Computed values

Calculations on AlY in Cmcm with r²SCAN yield a shear modulus of 36.8 GPa, a modulus of elasticity of 92.6 GPa, a negative ratio of transverse to axial strain of 0.26, a density ρ of 3.76 g/cm^3, a bulk modulus under hydrostatic loading of 63.2 GPa and a universal anisotropy index (5G_V/G$_R$ + K$_V$/K$_R$ − 6) of 1.5. In the lab, AlY (Cmcm) shows a density of 3.921 g/cm³ (X-ray density).

Calculations on As$_8$Bi$_4$O$_{17}$ in Pc with r2SCAN+rVV10 yield a density ρ of 6.26 g/cm^3 and an atomisation energy per atom of 4.15 eV atom⁻¹.

Calculations on Ga$_2$Y in Imma with r²SCAN yield an EFG tensor eigenvalue V$_{zz}$ for Y of 0.49 ×10²¹ V/m², a (V$_{xx}$ − V$_{yy}$)/V$_{zz}$ at the Y site of 0.91, an EFG tensor eigenvalue V$_{zz}$ for Ga of 4.79 ×10²¹ V/m², a (V$_{xx}$ − V$_{yy}$)/V$_{zz}$ at the Ga site of 0.03, an absolute value of eQV_zz/h at the gallium nucleus of 19.8 MHz and a highest nuclear quadrupole resonance frequency of gallium of 9.90 MHz.

Calculations on Cu$_2$Pd$_8$Se in Immm with r²SCAN yield an average interband contribution to Im(ε) in the 800–2500 nm range of 52.

With r²SCAN, we obtain for AlMnNiPd in F$\bar{4}$3m an unscreened free-carrier plasma energy ħω_p of 6.98 eV, an energy of the lowest-lying plasmon of 15.38 eV, a plasmonic quality factor −ε$_1$/ε$_2$ at 633 nm of 0.17, a solar absorptance α$_s$ (opaque) of 37 %, a T$_{vis}$ of a 10 nm film of 37 % and an average interband contribution to Im(ε) in the 800–2500 nm range of 8.3.

Calculations on ClF$_2$La in Cmcm with r²SCAN yield a 2p orbital population per F atom (occupied states) of 5.5 and a normalized first moment of the occupied F 2p projected density of states about the VBM of -3.17 eV.

With r²SCAN, we obtain for CaRh2IrC in P4/mmm an EFG tensor eigenvalue V$_{zz}$ for C of -1.09 ×10²¹ V/m² and a (V$_{xx}$ − V$_{yy}$)/V$_{zz}$ at the C site of 0.00.

Calculations on CdTe$_3$Zn$_2$ in Cc (temperature: 600, bands: hse06, carriers: holes, doping: 19) with perturbation theory (r2SCAN) yield a high-frequency dielectric constant used as input to AMSET of 7.8.